compound  symmetry  functional  theoretical single-spin-channel band gap [eV]
F11 Nb2 Sr1  Ibam  HSE06  7.11
Ba3 Nb1 O9 Sc2  P-3m1  HSE06  4.76
Ac1 Ba1 Mn1 S4  Cmcm  HSE06  2.14
K1 O8 Ru2  C2/m  HSE06  3.68
Mn5(PO4)2(P2O7)2  P21/c  HSE06  5.32
BiCu3Mn4O12  Im-3  HSE06  3.34
Ce1 Cs3 Np3 S8  R-3m  HSE06  3.44
O7 P2 Y1  Pa-3  HSE06  7.93
O3 Ru1 Sr1  I4/mcm  HSE06  1.41
Cr1 O8 P2 Rb1  P-3  HSE06  3.92
Fe4 Mg1 O36 P12  P1  HSE06  3.75
Al1 Mg1 Mn1 S4  Imma  HSE06  2.96